PBEsol+DMFT at 600 K with a fixed double counting predicts that WRu₂O₆ (P4̄2₁m, #113) (double counting: fixed, bands: pbesol, kelvin: 600) has a spectral weight on magnetic ions normalised to the total at the poorer edge of the DMFT energy gap, assigned 0 if there is no gap or a broad band sets it of 0.00 %.
r2SCAN+DMFT at 600 K with a fixed double counting gives CrBaS₂ (P4/nmm, #129) a spectral weight on magnetic ions normalised to the total at the poorer edge of the DMFT energy gap, assigned 0 if there is no gap or a broad band sets it of 0.00 % and an average long-lived magnetic moment of the Cr atoms from DMFT of 3.74 μ_B.
r2SCAN+DMFT at 600 K predicts that Ba3NiIr2O9 (P63/mmc) (double counting: following, kelvin: 600) has a spectral weight on magnetic ions normalised to the total at the poorer edge of the DMFT energy gap, assigned 0 if there is no gap or a broad band sets it of 0.00 %.
r2SCAN+DMFT at 600 K with a fixed double counting predicts that RuCo₃Y₂ (R3̄m, #166) (double counting: fixed, bands: r2scan, kelvin: 600) has a spectral weight on magnetic ions normalised to the total at the poorer edge of the DMFT energy gap, assigned 0 if there is no gap or a broad band sets it of 0.00 %.
r2SCAN+DMFT at 600 K with a fixed double counting gives MnNbSi (Pnma, #62) (double counting: fixed, bands: r2scan, kelvin: 600) a spectral weight on magnetic ions normalised to the total at the poorer edge of the DMFT energy gap, assigned 0 if there is no gap or a broad band sets it of 0.00 %.
r2SCAN+DMFT at 600 K with a fixed double counting gives Ta2V2C3 (C2/m) a spectral weight on magnetic ions normalised to the total at the poorer edge of the DMFT energy gap, assigned 0 if there is no gap or a broad band sets it of 0.00 %.
r2SCAN+DMFT at 600 K predicts that VMgO₂ (R3̄m, #166) has a spectral weight on magnetic ions normalised to the total at the poorer edge of the DMFT energy gap, assigned 0 if there is no gap or a broad band sets it of 91 %.
r2SCAN+DMFT at 600 K with a fixed double counting predicts that FeV₂B₂ (P4/mbm, #127) (double counting: fixed, bands: r2scan, kelvin: 600) has a spectral weight on magnetic ions normalised to the total at the poorer edge of the DMFT energy gap, assigned 0 if there is no gap or a broad band sets it of 0.00 %.
PBEsol+DMFT at 600 K with a fixed double counting gives Fe₆ZrGe₆ (P6/mmm, #191) a spectral weight on magnetic ions normalised to the total at the poorer edge of the DMFT energy gap, assigned 0 if there is no gap or a broad band sets it of 0.00 % and an average long-lived magnetic moment of the Fe atoms from DMFT of 1.20 μ_B.
PBEsol+DMFT at 600 K with a fixed double counting gives Mn₄Zr₃Ge₄ (Immm, #71) a spectral weight on magnetic ions normalised to the total at the poorer edge of the DMFT energy gap, assigned 0 if there is no gap or a broad band sets it of 0.00 %.
r2SCAN+DMFT at 600 K with a fixed double counting predicts that MnZrSi₂ (Immm, #71) has a spectral weight on magnetic ions normalised to the total at the poorer edge of the DMFT energy gap, assigned 0 if there is no gap or a broad band sets it of 0.00 %.
PBEsol+DMFT at 600 K with U = 5.7 eV, J = 0.45 eV and a fixed double counting predicts that TiCrMg₂N₄ (C2/m, #12) (u: 5.7, j: 0.45, double counting: fixed, bands: pbesol, kelvin: 600) has a spectral weight on magnetic ions normalised to the total at the poorer edge of the DMFT energy gap, assigned 0 if there is no gap or a broad band sets it of 0.00 %.
r2SCAN+DMFT at 600 K with U = 8.5 eV and a fixed double counting gives Ni₅B₂ (C2/c, #15) (u: 8.5, double counting: fixed, bands: r2scan, kelvin: 600) a spectral weight on magnetic ions normalised to the total at the poorer edge of the DMFT energy gap, assigned 0 if there is no gap or a broad band sets it of 0.00 %.
r2SCAN+DMFT at 600 K with a fixed double counting predicts that FeRhAl2 (P4/mmm) has a spectral weight on magnetic ions normalised to the total at the poorer edge of the DMFT energy gap, assigned 0 if there is no gap or a broad band sets it of 0.00 %.
PBEsol+DMFT at 600 K with J = 0 eV and a fixed double counting predicts that ReTaTi₄ (C2/m, #12) (j: 0.0, double counting: fixed, bands: pbesol, kelvin: 600) has a spectral weight on magnetic ions normalised to the total at the poorer edge of the DMFT energy gap, assigned 0 if there is no gap or a broad band sets it of 0.00 %.
PBEsol+DMFT at 600 K with J = 0.3 eV and a fixed double counting predicts that L10 PdNi (j: 0.3, double counting: fixed, bands: pbesol, kelvin: 600) has a spectral weight on magnetic ions normalised to the total at the poorer edge of the DMFT energy gap, assigned 0 if there is no gap or a broad band sets it of 0.00 %.
PBEsol+DMFT at 600 K gives cubic perovskite strontium ferrate(IV) (Pm3̄m, #221) a spectral weight on magnetic ions normalised to the total at the poorer edge of the DMFT energy gap, assigned 0 if there is no gap or a broad band sets it of 0.00 %.
r2SCAN+DMFT at 600 K with a fixed double counting predicts that Mn₂LaGeN (Cmcm, #63) has a spectral weight on magnetic ions normalised to the total at the poorer edge of the DMFT energy gap, assigned 0 if there is no gap or a broad band sets it of 0.00 %.
PBEsol+DMFT at 600 K with a fixed double counting gives Co₈GeSi₂ (Immm, #71) a spectral weight on magnetic ions normalised to the total at the poorer edge of the DMFT energy gap, assigned 0 if there is no gap or a broad band sets it of 0.00 %.
PBEsol+DMFT at 600 K gives WCrO₄ (Cmmm, #65) a spectral weight on magnetic ions normalised to the total at the poorer edge of the DMFT energy gap, assigned 0 if there is no gap or a broad band sets it of 0.00 %.
r2SCAN+DMFT at 600 K with a fixed double counting gives L10 PdMn a spectral weight on magnetic ions normalised to the total at the poorer edge of the DMFT energy gap, assigned 0 if there is no gap or a broad band sets it of 0.00 % and an average long-lived magnetic moment of the Mn atoms from DMFT of 3.90 μ_B.